{"compound": "CaYRhGe2", "space_group": "C2/m", "method": "DFT (r2SCAN)", "formation energy per atom [eV/atom]": -0.9}
{"compound": "MnH2C6O4S", "space_group": "C2/c", "method": "r2SCAN+rVV10", "elastic constant C11 [GPa]": 47.6, "elastic constant C12 [GPa]": 9.2, "elastic constant C13 [GPa]": 26.3, "elastic constant C22 [GPa]": 42.8, "elastic constant C23 [GPa]": 11.0, "elastic constant C33 [GPa]": 45.6}
{"compound": "Ga28As6P21N", "space_group": "R3", "system": "(10-11)-oriented surface", "method": "DFT (r2SCAN)", "γ_surf [J/m^2]": 1.0}
{"compound": "CaPt(BO3)2", "space_group": "R-3", "system": "600 K", "method": "DFT (r2SCAN)", "median group velocity vg of the heat carriers in the direction of maximum thermal conductivity [km s⁻¹]": 2.7, "τ_median of heat carriers along the axis of largest κ [ps]": 6.8}
{"compound": "sodium magnesium hydride (NaMgH3)", "space_group": "Pnma", "method": "DFT (r2SCAN)", "ΔE_hull [meV/atom]": 0.0, "atomisation energy per atom [eV/atom]": 2.26, "calculated density [g/cc]": 1.52}
{"compound": "AgZrO(AsO4)", "space_group": "C2/c", "method": "r2SCAN shifted to the HSE06 gap", "static index of refraction (electronic only)": 1.90, "ε_inf": 3.60, "index of refraction n for 589 nm light": 1.93, "long-wavelength refractive-index anisotropy": 0.121, "birefringence Δn at 589 nm": 0.134, "reciprocal dispersive power": 35}
{"compound": "Ba3SrZn2W2O12", "space_group": "R3m", "method": "DFT (r2SCAN)", "1D u_rms(Ba) at 298 K [angstrom]": 0.077, "1D u_rms(Sr) at 298 K [angstrom]": 0.110, "1D u_rms(Zn) at 298 K [angstrom]": 0.078, "1D u_rms(W) at 298 K [angstrom]": 0.058, "1D u_rms(O) at 298 K [angstrom]": 0.096}
{"compound": "Mg2TeCl2", "space_group": "R-3m", "system": "Sb substituting for Te, 1 in 7", "method": "r2SCAN+D4", "remark": "doubtful: the moment doesn't fit the electron count, so bands are partly filled on this k-mesh", "total magnetic moment per cell [Bohr magnetons]": 0.556, "maximum local spin moment [Bohr magnetons]": 0.140}
{"compound": "C20H44Li2N4", "space_group": "P-1", "method": "r2SCAN+rVV10", "bulk modulus B [GPa]": 11}
{"compound": "ScPSe2S2", "space_group": "P-1", "system": "300 K", "method": "r2SCAN+rVV10", "frequency at 50% cumulative lattice thermal conductivity for 100 nm grains [cm-1]": 43, "frequency at 90% cumulative lattice thermal conductivity for 100 nm grains [cm-1]": 123}
{"compound": "BaMo6Te8", "space_group": "R-3", "method": "r2SCAN+rVV10", "Bader partial charge averaged over Ba sites [e]": 1.39, "Bader partial charge averaged over Mo sites [e]": 0.59, "Bader partial charge averaged over Te sites [e]": -0.61}
{"compound": "CaNiIrGe2", "space_group": "I-4m2", "method": "DFT (r2SCAN)", "magnitude of the Ni quadrupole coupling constant [MHz]": 9.89, "highest zero-field quadrupole resonance frequency of the Ni nuclei [MHz]": 4.95, "main component Vzz of the EFG tensor at Ge [×10²¹ V/m²]": -5.64, "Ge-site field-gradient asymmetry parameter": 0.67, "magnitude of the Ge quadrupole coupling constant [MHz]": 26.7, "highest zero-field quadrupole resonance frequency of the Ge nuclei [MHz]": 4.29}